Calculated properties

HSE06 hybrid DFT gives Ti2As2TeSe in Imm2 a calculated VBM–CBM gap of 0.0 eV.
HSE06 hybrid DFT gives Li3O4Pa in I4/mmm a calculated VBM–CBM gap of 5.0 eV.